First-principles data

cubic ZrO2 [Fm-3m] / DFT (r2SCAN) / m_e* (DOS): 1.7 m_e / conduction-band effective DOS at 300 K: 5.7e+19 cm^-3 / energy of the next conduction band above the lowest one: 0.00 eV / m_h*: 0.73 m_e / effective hole mass for density of states calculations: 2.9 m_e / valence-band effective DOS at 300 K: 1.2e+20 cm^-3